Simulation summary

We ran r2SCAN+rVV10 on WSi<sub>2</sub> (101) (I4/mmm) with a BaZrO<sub>3</sub> (100) (Pm-3m) overlayer (remark: it rests on a soft mode; this method missed its lab check) and found that its static relative permittivity of the film normal to the interface is 48.4.